{"formula": "TaSnO4", "sg": "C2/c", "xc": "r2SCAN+rVV10", "density [g/cm³]": 7.97, "energy above competing phases [meV/atom]": 2, "cohesive energy [eV/atom]": 6.45}
{"formula": "Al2CuLiS4", "sg": "I-4", "xc": "r2SCAN", "density [g/cm³]": 2.769, "mean distance to the nearest neighbour [Å]": 2.285, "lattice constant a [Å]": 5.396, "lattice constant c [Å]": 10.41, "mean distance from the S site to its 4 nearest neighbours [Å]": 2.310}
{"formula": "CdTi", "sg": "P4/nmm", "xc": "r2SCAN", "remark": "elastically unstable", "density [g/cm³]": 7.08}
{"formula": "FeB31N32", "sg": "C2", "xc": "r2SCAN+rVV10", "density [g/cm³]": 2.41, "cohesive energy [eV/atom]": 6.82}
{"formula": "Au3Cu5Te", "sg": "Cmcm", "xc": "r2SCAN", "density [g/cm³]": 11.84, "energy above competing phases [meV/atom]": 31, "cohesive energy [eV/atom]": 3.59, "states at Fermi level [per eV per atom]": 0.33}
{"formula": "amorphous Se-Ge-Sb (22 at.% Ge and 22 at.% Sb, balance Se)", "xc": "r2SCAN+rVV10", "remark": "a learned potential made the glass", "density [g/cm³]": 4.88}
{"formula": "In2Ti", "sg": "P4/mmm", "xc": "r2SCAN", "density [g/cm³]": 7.03}
{"formula": "AlIn4Ag3Sr2", "sg": "P-4m2", "xc": "r2SCAN", "density [g/cm³]": 6.49}
{"formula": "In7Te", "sg": "Fm-3m", "xc": "r2SCAN", "density [g/cm³]": 6.91, "energy above competing phases [meV/atom]": 96, "states at Fermi level [per eV per atom]": 0.38}
{"formula": "lithium nickel phosphate", "sg": "Cmcm", "xc": "r2SCAN+U", "density [g/cm³]": 3.99, "energy above competing phases [meV/atom]": -13}
{"formula": "HfMgN2", "sg": "I4_1/amd", "xc": "rev-vdW-DF2", "density [g/cm³]": 8.56, "energy above competing phases [meV/atom]": -124}
{"formula": "Ca8Ba2Cs3Ge4As2", "sg": "I4/mmm", "xc": "r2SCAN+rVV10", "density [g/cm³]": 3.48, "energy above competing phases [meV/atom]": 38, "cohesive energy [eV/atom]": 3.23, "states at Fermi level [per eV per atom]": 0.06}
{"formula": "Er2RhSi3", "sg": "P63/mmc", "xc": "r2SCAN", "density [g/cm³]": 7.82, "energy above competing phases [meV/atom]": -35, "states at Fermi level [per eV per atom]": 0.25}
{"formula": "TaCsI6", "sg": "C2/m", "xc": "HSE06", "density [g/cm³]": 4.328, "mean distance to the nearest neighbour [Å]": 2.902, "lattice constant a [Å]": 11.94, "lattice constant b [Å]": 8.632, "lattice constant c [Å]": 9.875, "β of the conventional cell [°]": 125.8}
{"formula": "CuSnCd2O4", "sg": "Imm2", "xc": "r2SCAN", "density [g/cm³]": 6.248, "mean distance to the nearest neighbour [Å]": 2.049, "lattice constant a [Å]": 5.602, "lattice constant b [Å]": 5.823, "lattice constant c [Å]": 7.678, "mean distance from the Cu site to its 4 nearest neighbours [Å]": 1.940}
{"formula": "NbCr2N2", "sg": "C2/m", "xc": "r2SCAN+rVV10", "density [g/cm³]": 6.72, "cohesive energy [eV/atom]": 5.40, "states at Fermi level [per eV per atom]": 0.349}